First-principles data

formula	space group	case	theory	result
La$_3$MoSi$_6$O$_{18}$	P3, no. 143	-	r2SCAN meta-GGA	ρ$_{calc}$ 4.14 g/cm³; energy relative to the most stable decomposition products 92 meV atom⁻¹; energy of cohesion 6.56 eV atom⁻¹
Li$_2$La$_2$Si$_3$	Cmcm, no. 63	(112) slab	r2SCAN meta-GGA	electron work function 3.34 eV
SrCa$_4$P$_8$	C2/m, no. 12	N replacing P, lattice site 8j, frac. coords. 0.22 0.35 0.73, grown under conditions where the defect forms most readily	r2SCAN with HSE06 band edges	defect formation energy with E$_F$ halfway between the VBM and CBM 1.19 eV
MgV$_4$O$_8$	C2, no. 5	-	r2SCAN+U	nearest-neighbour V–O distance 1.77 Å; nearest-neighbour Mg–O distance 1.97 Å
Ca2BiO2(AsO4)	Cmc21	at 300 K	r2SCAN meta-GGA	50% thermal conductivity accumulation frequency 45 cm⁻¹; 90% thermal conductivity accumulation frequency 314 cm⁻¹
BaYGa	Cmcm, no. 63	-	r2SCAN+rVV10	exfoliation energy (E$_{exf}$) 41.8 meV/Å^2; exfoliation energy 123 meV atom⁻¹; N(E$_F$) of the monolayer 0.86 per eV per atom; work function W of the 2D sheet 2.30 eV; single-layer total magnetization 0.38 μB per formula unit
Ti3CrCN	Amm2	spins 120° spiral	DFT-LDA	atomic volume 11.3 Å^3/atom
CuAg$_3$Au$_4$	I4/mmm, no. 139	-	r2SCAN meta-GGA	lightness in the CIE L*a*b* color space 88; a* value 4; CIE b* 25; chroma C* 26
TiMo$_7$	P4/mmm, no. 123	-	isotropic Eliashberg theory in r2SCAN	superconducting transition temperature from isotropic Eliashberg theory 0.0 K
Sr2Au3In6	P-62m	-	r2SCAN meta-GGA	magnetic moment per atom 0.00 μB per atom
SrAl$_2$Ge$_2$	Pnma, no. 62	-	r2SCAN meta-GGA	principal EFG component V$_{zz}$ at the Sr site -2.54 ×10²¹ V/m²; EFG asymmetry parameter η at the Sr site 0.63; abs(C$_Q$) for Sr 18.7 MHz; frequency of the uppermost Sr NQR line 3.02 MHz
Al$_3$BC$_3$	P6$_3$cm, no. 185	at a temperature of 300 K	r2SCAN meta-GGA	median mean free path of heat-carrying phonons 370 nm; median velocity of the phonons responsible for heat conduction 5.7 km/s; thermal-conductivity-weighted median phonon lifetime 53 ps
In$_2$Se$_5$	Cc, no. 9	-	r2SCAN and r2SCAN+rVV10	max. EO coefficient r$_{ij}$ 9.53 pm/V; max. electro-optic FOM (n³r) 220 pm/V; maximum electro-optic figure of merit n³r/ε (ε along the field) 15.3 pm/V
NbVPd6	P4/mmm	-	r2SCAN meta-GGA	magnetic moment per atom 0.00 μB per atom
C6H6NO5P	Fdd2	-	r2SCAN+rVV10	electron effective mass for density of states calculations 11 m_e; effective density of states in the conduction band at 300 K 8.6e+20 per cm³; energy separation between the two lowest conduction bands 0.00 eV; hole effective mass m$_p$* 28 m_e; density-of-states mass m$_d$* for holes 21 m_e; hole effective density of states (Nv) at 300 K 2.4e+21 per cm³
Hf$_3$CrNi$_{12}$	P4/mmm, no. 123	-	r2SCAN meta-GGA	magnetic moment per atom 0.16 μB per atom